Computed values

DFT-r2SCAN run on Hf3Fe8Al [No. 160] finished: electric field gradient V_zz at Al = -0.09 ×10²¹ V/m², electric field gradient asymmetry η at the aluminum nucleus = 0.00, Al quadrupolar coupling magnitude = 0.327 MHz, highest Al NQR frequency = 0.098 MHz
DFT-r2SCAN run on SrMgPtAg [No. 160] finished: electric field gradient V_zz at Sr = -5.34 ×10²¹ V/m², electric field gradient asymmetry η at the strontium nucleus = 0.00, Sr quadrupolar coupling magnitude = 39.4 MHz, highest Sr NQR frequency = 6.56 MHz, electric field gradient V_zz at Mg = 2.67 ×10²¹ V/m², electric field gradient asymmetry η at the magnesium nucleus = 0.00